With r²SCAN with HSE06 band edges, we obtain for Co_Zr in tetragonal ZrO2 (remark: further charges may be stable) a (3+/0) thermodynamic transition level above the valence band edge of 1.42 eV, a (3+/0) thermodynamic transition level below the conduction band edge of 4.28 eV, a (0/-) thermodynamic transition level above the valence band edge of 1.59 eV, a (0/-) thermodynamic transition level below the conduction band edge of 4.11 eV, a (-/2-) thermodynamic transition level above the valence band edge of 2.50 eV and a (-/2-) thermodynamic transition level below the conduction band edge of 3.21 eV.